Computed values

According to PBEsol, LaZnSi (Cmcm) has a volume of the unit cell (12 atoms) of 260.6 Å³.

According to r2SCAN, KBa4Ti5O14F (P4/mmm) has a unit-cell volume (25 atoms) of 316.5 Å³.

According to PBEsol, Cd2STe (Pmc21) has a volume of the unit cell of 232.9 Å³, a number of formula units Z of 2 and a volume per atom of 29.11 Å³.

According to r2SCAN+rVV10, PbThF6 (P21/m) has a unit-cell volume (Z = 2) of 222.2 Å³.

According to r2SCAN+D3(BJ), SnGe3S6Se2 (P1) has a conventional cell volume of 304.5 Å³ and a number of formula units Z of 1.

According to r2SCAN, diamond-cubic germanium (Fd-3m) has a unit cell volume (8 atoms) of 183.2 Å³.

At the r2SCAN level, Ag6P2TeS7 (Pm) shows a unit cell volume of 354.9 Å³, a number of atoms in the cell of 16 and a volume per atom of 22.18 Å³.

At the r2SCAN+rVV10 level, BaAu2S2 (I41/amd) shows a unit-cell volume of 526.0 Å³ and a number of atoms in the cell of 20.

According to r2SCAN, Rh3CuZn4 (Cmcm) has a conventional cell volume of 421.6 Å³, a number of atoms in the cell of 32 and a volume per atom of 13.18 Å³.

According to PBE+U, NaPbVO4 (Pnma) has a unit cell volume (Z = 4) of 450.2 Å³ and a volume per atom of 16.08 Å³.

According to r2SCAN+rVV10, Ti4Zn2N (Fd-3m) has a unit cell volume of 1530 Å³ and a number of formula units Z of 16.

At the r2SCAN level, FeCoNi3 (R3m) shows a cell volume (hexagonal axes) of 162.3 Å³, a number of atoms in the cell of 15 and a volume per atom of 10.82 Å³.

At the PBE level, CrB-type ZrAl shows a conventional cell volume of 159.1 Å³, a number of formula units Z of 4 and a volume per atom of 19.88 Å³.

At the SCAN+rVV10 level, ZrSn2S6 (R-3) shows a cell volume (hexagonal axes, Z = 3) of 629.2 Å³ and a volume per atom of 23.30 Å³.

At the SevenNet-0 (machine-learned potential) level, SrFePt (Imma) shows a unit-cell volume (Z = 4) of 233.3 Å³.

At the EAM (force field) level, TaW5Mo (Fmm2) shows a unit cell volume (Z = 4) of 450.8 Å³.